{"compound": "bilayer with SrFI on top of MoSTe", "method": "r²SCAN+rVV10 with HSE06 band edges", "band offset CBM(SrFI) − CBM(MoSTe) [eV]": 1.45}
{"compound": "bilayer with GaS on top of SnSb2Te4", "method": "r²SCAN+rVV10 with HSE06 band edges", "band offset CBM(GaS) − CBM(SnSb2Te4) [eV]": 0.920}